formula  space group  system  theory  HSE06 mean hole effective mass m_h* [m_e]
Y3InN4  I4/mmm  -  HSE06 with spin-orbit coupling where it matters, averaged at 300 K, over all directions  0.50
Zn2SiO4  I-42d, #122  -  HSE06 with spin-orbit coupling where it matters, averaged at 300 K, over all directions  5.30
CdAsP  Pna2_1, #33  carriers: holes  HSE06 with spin-orbit coupling where it matters, averaged at 300 K, over all directions  0.48
ThTeSe2  P2_1/m, #11  carriers: both  HSE06 with spin-orbit coupling where it matters, averaged at 300 K, over all directions  0.89
Sr3PbO4  Pm-3m, #221  -  HSE06 with spin-orbit coupling where it matters, averaged at 300 K, over all directions  0.15